Ru4Nb10O7 (P4/mmm) was studied in DFT (r2SCAN), where its unit cell volume equals 280.6 Å³ and its number of formula units Z equals 1.
double perovskite Ba2ScSbO6 was studied in optB88-vdW, where its unit cell volume (Z = 4) equals 574.2 Å³ and its volume per atom equals 14.35 Å³.
CuAu-ordered Al0.5Ga0.5N (P-4m2) was studied in DFT (LDA), where its unit cell volume (4 atoms) equals 42.39 Å³ and its volume per atom equals 10.60 Å³.
Within DFT (r2SCAN), Ta2MoGe2Si4 (C222) is found to have a unit cell volume of 263.3 Å³ and a number of atoms in the cell of 18.
Within rev-vdW-DF2, Zr2Hf2PtSe10 (P3m1) is found to have a unit cell volume (Z = 1) of 364.4 Å³.
MgCdHg2Se4 (I-42m) was studied in PET-OMAD-S+D3(BJ) (machine-learned potential), where its unit cell volume equals 432.1 Å³ and its number of formula units Z equals 2.
RuGe2 (Cmce) was studied in DFT-PBEsol, where its unit cell volume equals 382.9 Å³ and its number of formula units Z equals 8.
Co3NiGeSi3 (Pm) was studied in optB88-vdW, where its unit cell volume equals 99.91 Å³, its number of formula units Z equals 1 and its volume per atom equals 12.49 Å³.
NaCaLaI6 (P312) was studied in DFT-PBE, where its unit cell volume (9 atoms) equals 391.6 Å³.
Within DFT-PBEsol, HfNbIr2O8 (C2/m) is found to have a unit cell volume of 270.8 Å³ and a number of atoms in the cell of 24.
Within r2SCAN+rVV10, FrAgS (Cmcm) is found to have a unit cell volume (Z = 4) of 442.9 Å³.
Within DFT (r2SCAN), Sc3Hf2ZrN6 (C2/m) is found to have a unit cell volume of 277.2 Å³ and a number of formula units Z of 2.